InAgTe₂ [P4̄m2] / r2SCAN+rVV10 / calculated min. direct gap: 0.24 eV [lab value: InAgTe2 (I-42d): smallest direct gap 1.12 eV (300 K, absorption)]
CrAgKCl₆ [C2] / DFT-HSE06 / calculated min. direct gap: 1.55 eV
Co(BrO4)2·6H2O [P-3m1] / DFT-HSE06 / calculated min. direct gap: 3.47 eV
TiCuRb₃S₄ [C222₁] / DFT-HSE06 / calculated min. direct gap: 3.21 eV / calculated density: 2.98 g/cm3 / energy above the lowest-energy combination of other phases: 41 meV/atom
CrPbKCl₆ [P312] / DFT-HSE06 / calculated min. direct gap: 3.43 eV / calculated SOC-corrected band gap: 3.36 eV
CsK2ZnH5 [I4/mcm] / DFT-HSE06 / calculated min. direct gap: 4.00 eV / calculated SOC-corrected band gap: 3.95 eV
V₁₁NiSr₂O₂₂ [Pm] / DFT-HSE06 / calculated min. direct gap: 1.49 eV
Zn₂CdCaSe₄ [I4̄2m] / DFT-HSE06 / calculated min. direct gap: 2.41 eV
Sn₂MgAs₂S₂ [R3̄m] / HSE06+D3 / calculated min. direct gap: 1.71 eV / calculated density: 4.66 g/cm3 / energy above the lowest-energy combination of other phases: 78 meV/atom
NpBi₂CeO₈ [P1̄] / DFT-HSE06 / calculated min. direct gap: 2.11 eV
zinc-blende CdTe [F-43m] / DFT-HSE06 / calculated min. direct gap: 1.57 eV [lab value: band gap 1.45 eV (bulk)]
ZnNd₂BaS₅ [I4/mcm] / DFT-HSE06 (remark: 4f levels left out) / calculated min. direct gap: 2.07 eV
CdLiKO₂ [C2/m] / DFT-HSE06 / calculated min. direct gap: 2.66 eV / calculated SOC-corrected band gap: 2.62 eV
Fe₄P₆ON₁₂ [I4̄3m] / DFT-HSE06 / calculated min. direct gap: 3.64 eV
ScLi₅Cl₈ [Cmmm] / DFT-HSE06 / calculated min. direct gap: 5.62 eV
ordered K₂.₅Na₀.₅P [P6₃/mmc] / DFT-HSE06 / calculated min. direct gap: 0.80 eV / calculated SOC-corrected band gap: 0.72 eV
Fe₂K₃Se₄ [Pnma] / DFT-HSE06 / calculated min. direct gap: 2.46 eV
TiGa₄O₈ [C2/m] / DFT-HSE06 / calculated min. direct gap: 4.27 eV
AgSrBrCl₂ [P2₁/m] / DFT-HSE06 / calculated min. direct gap: 4.28 eV / calculated SOC-corrected band gap: 4.18 eV
RbNaMoF6 [P-31c] / DFT-HSE06 / calculated min. direct gap: 2.28 eV
Pb₄CuS₂O₁₄H₆ [P1̄] / DFT-HSE06 / calculated min. direct gap: 4.43 eV / calculated SOC-corrected band gap: 4.33 eV
BaYbCdSb2 [Cmc21] / DFT-HSE06 / calculated min. direct gap: 0.70 eV / calculated SOC-corrected band gap: 0.20 eV / calculated minimum direct band gap with spin-orbit coupling: 0.53 eV
ReWTaSe₆ [P1] / HSE06+D3 / calculated min. direct gap: 1.49 eV / calculated SOC-corrected band gap: 1.19 eV / calculated density: 9.86 g/cm3 / energy above the lowest-energy combination of other phases: -47 meV/atom
AuCs₂IF₈ [Immm] / DFT-HSE06 / calculated min. direct gap: 3.32 eV / calculated SOC-corrected band gap: 3.49 eV / calculated minimum direct band gap with spin-orbit coupling: 3.49 eV